* Au3AgZn4 in R-3m, +2.25% shear strain between [0001] and [11-20]: PET-OMat-S (machine-learned potential) E_strained − E_unstrained 0.424 meV/atom, shear component of the stress tensor 0.366 GPa
* Co2NiCu in P21/m, -3% uniaxial strain along [100]: EAM (force field) E_strained − E_unstrained 6.244 meV/atom, uniaxial stress (+ tensile, − compressive) -5.806 GPa
* NbW4Mo5 in P4/mmm, -2% uniaxial strain along [001]: PET-MAD-S 1.6 (machine-learned potential) E_strained − E_unstrained 5.497 meV/atom, uniaxial stress (+ tensile, − compressive) -5.447 GPa
* InSb, +2.4% [001] uniaxial strain, lateral dimensions fixed: r²SCAN E_strained − E_unstrained 3.692 meV/atom, uniaxial stress (+ tensile, − compressive) 1.430 GPa
* GaSb, [110]–[001] shear strain: +1.5%: PET-OMat-S (machine-learned potential) E_strained − E_unstrained 0.828 meV/atom, shear component of the stress tensor 0.579 GPa
* IrAsTe in Pmn2_1, +2% (100) biaxial strain: LDA E_strained − E_unstrained 12.33 meV/atom, average in-plane stress (σ_xx + σ_yy)/2 (tensile > 0) 4.829 GPa
* AlInGa2S4Se2 in P1, uniaxial strain ε = +2.4% along [010]: GGA-PBEsol E_strained − E_unstrained 1.687 meV/atom, uniaxial stress (+ tensile, − compressive) 0.949 GPa
* ScGaAlN3 in Imm2, -3% equibiaxial strain in (001), other strain components zero: r²SCAN E_strained − E_unstrained 35.22 meV/atom, average in-plane stress (σ_xx + σ_yy)/2 (tensile > 0) -20.21 GPa
* Ga3P2As in P3m1, +1.5% (0001) biaxial strain: MACE-MPA-0+D3(BJ) (machine-learned potential) E_strained − E_unstrained 4.967 meV/atom, average in-plane stress (σ_xx + σ_yy)/2 (tensile > 0) 2.466 GPa
* CuCo2Al3 in I4/mmm, [100]–[001] shear strain: +4.5%: EAM (force field) E_strained − E_unstrained 5.507 meV/atom, shear component of the stress tensor 2.973 GPa
* Ca2PbCl6 in P-31m, +1.5% (0001) biaxial strain: PET-OMAD-S+D3(BJ) (machine-learned potential) E_strained − E_unstrained 1.624 meV/atom, average in-plane stress (σ_xx + σ_yy)/2 (tensile > 0) 0.644 GPa
* CaO2 in Immm, -2.25% equibiaxial strain in (100), other strain components zero: SCAN E_strained − E_unstrained 11.97 meV/atom, average in-plane stress (σ_xx + σ_yy)/2 (tensile > 0) -6.422 GPa
* GaAlNP in P3m1, uniaxial strain ε = -0.75% along [11-20]: HSE E_strained − E_unstrained 0.444 meV/atom, uniaxial stress (+ tensile, − compressive) -1.004 GPa
* Tl2Ga2Se3Te in R3m, +2.4% equibiaxial strain in (0001), other strain components zero: rVV10 E_strained − E_unstrained 7.923 meV/atom, average in-plane stress (σ_xx + σ_yy)/2 (tensile > 0) 1.647 GPa
* CuAg5 in Cmmm, +3% biaxial strain in the (001) plane, other dimensions held: r²SCAN E_strained − E_unstrained 18.36 meV/atom, average in-plane stress (σ_xx + σ_yy)/2 (tensile > 0) 5.549 GPa
* CrRh3 in Pm-3m, uniaxial strain ε = +3.6% along [111]: SevenNet-0 (machine-learned potential) E_strained − E_unstrained 13.90 meV/atom, uniaxial stress (+ tensile, − compressive) 8.854 GPa